DFT results

Calculations on nickel indium sulfide thiospinel with GGA-PBE (remark: another spin order may be lower) yield a magnetic moment of 1.86 μB per formula unit.
Calculations on EuMg2Bi2 (space group P-3m1) with r²SCAN yield a net magnetic moment of 0.00 μB per formula unit.
With r²SCAN, we obtain for Nb2PdSn intermetallic (space group Immm) a magnetic moment of 0.00 μB/formula unit.
Calculations on Cd2O4S2 (space group I-42d) with HSE yield a magnetic moment per formula unit of 0.00 μB.
Calculations on aluminum monotelluride (space group R-3m) with HSE06+D3 yield a total magnetic moment per formula unit of 0.00 μB.
Calculations on the potassium cadmium phosphide KCdP (space group P6_3/mmc) with r²SCAN yield a total magnetic moment of 0.00 μB per formula unit.
Calculations on O2Sc2Te (space group P2_1/m) with r²SCAN+rVV10 yield a net magnetic moment of 0.00 μB/formula unit.
With r²SCAN+U, we obtain for the rubidium iron oxide Rb3FeO3 (space group C2/m) a net magnetic moment of 0.00 μB/formula unit.
Calculations on CaFO4Ru (space group C2/m) with PBEsol+SOC (remark: other calculations of this phase find no net moment) yield a net magnetic moment of 0.99 μB/formula unit.
Calculations on the manganese iron boride Mn2Fe3B4 (space group Immm) with r²SCAN yield a net moment m per formula unit of 12.19 Bohr magnetons.
Calculations on the calcium copper manganese fluoride CaCuMnF6 (space group P-31c) with PBE+U (remark: another spin order may be lower) yield a magnetic moment of 4.00 μB/formula unit.
Calculations on samarium oxybromide (space group P4/nmm) with r²SCAN (remark: 4f moments left out) yield a magnetic moment of 0.00 μB per formula unit.
With r²SCAN, we obtain for HfMnCo (space group Imma) a total spin moment per formula unit of 3.55 μB.
Calculations on GdO2 (space group C2/m) with r²SCAN yield a net moment per formula unit of 0.00 μB.
With r²SCAN, we obtain for Mg2V2O7 (space group P-31m) a total magnetic moment of 0.00 μB per formula unit.
Calculations on tetragonal trinickel phosphide with PBE+U (remark: in its own antiferromagnetic order) yield a total spin moment per formula unit of 0.00 μB.
Calculations on O8P2RbTa (space group C2/c) with r²SCAN yield a magnetic moment of 0.00 μB per formula unit.
With r²SCAN+rVV10, we obtain for the calcium scandium oxide CaSc4O6 (space group Cmcm) a magnetic moment of 0.00 μB/formula unit.
With r²SCAN, we obtain for D019 Cd3Mg a magnetic moment of 0.00 μB/formula unit.
With GGA-PBEsol, we obtain for GaVCGe (space group P3m1) (remark: another spin order may be lower) a magnetic moment of 0.84 μB/formula unit.
Calculations on BaCuSb (space group P63/mmc) with GGA-PBEsol yield a total magnetic moment of 0.00 μB per formula unit.
Calculations on the yttrium titanium manganese silicide Y2TiMnSi2 (space group P-4m2) with r²SCAN yield a magnetic moment of 0.9 μB/formula unit.
Calculations on Mg2Mo3O8 (space group R3m) with r²SCAN yield a magnetic moment of 0.00 μB per formula unit.
Calculations on InSb3Te6 (space group P2_1/m) with r²SCAN+rVV10 yield a total magnetic moment of 0.00 μB/formula unit.